Calculated properties

Compound, Symmetry, Method, Result
SnCO3, "Pnma, no. 62", r2SCAN shifted to the HSE06 gap, direct-transition absorption onset at α = 1 × 10⁴ cm⁻¹ 4.44 eV; calculated optical absorption onset relative to Eg 0.74 eV; direct-transition absorption onset at α = 10 × 10⁴ cm⁻¹ 4.45 eV; coefficient of direct absorption for 589 nm light 0.00 per μm; maximum theoretical PV efficiency for a 0.5-micrometer-thick absorber (direct absorption only) 0.0 %
Sc2Co2Si, "C2/c, no. 15", r2SCAN, C11 217 GPa; C12 91.8 GPa; C13 95.7 GPa; C22 167 GPa; C23 89.9 GPa; C33 185 GPa
SnSi2Te6, C2/c, r2SCAN+rVV10, avg. Bader vol. (Sn) 27.5 Å³; avg. Bader vol. (Si) 17.1 Å³; avg. Bader vol. (Te) 38.2 Å³
BiHgOS, "C2, no. 5", r2SCAN, ΔE_hull 11 meV atom⁻¹; cohesive energy (E_coh) 2.84 eV atom⁻¹; volumetric mass density 8.79 g/cm^3; formation enthalpy with spin-orbit coupling -0.599 eV atom⁻¹